## AgVO₅As (#15)
r2SCAN+U results
electrons per atom (filled shells, Ag 4d): 9.9
band centre from the valence band top (filled shells, Ag 4d): -1.16 eV
electrons per atom (filled shells, V 3d): 2.9
band centre from the valence band top (filled shells, V 3d): -3.43 eV
electrons per atom (filled shells, As 4s): 0.5
band centre from the valence band top (filled shells, As 4s): -9.81 eV

## Mo₂CrS₄ (#15)
DFT-r2SCAN results
plasma frequency: 0.35 eV
rms Fermi velocity: 0.88 ×10⁵ m/s
resistivity times mean free path: 396 ×10⁻¹⁶ Ω m²
lowest plasma frequency: 0.33 eV
highest plasma frequency: 0.38 eV
resistivity times mean free path along best axis: 334 ×10⁻¹⁶ Ω m²